## MgCd2S3 (Imm2)
derived from AMSET without the carriers' screening of phonons (r2SCAN's bands fitted to HSE06's, with spin-orbit coupling), and from the phonons' Boltzmann equation (r2SCAN+rVV10) results
peak n-type ZT at 900 K with the lattice thermal conductivity scaled from 300 K: 0.152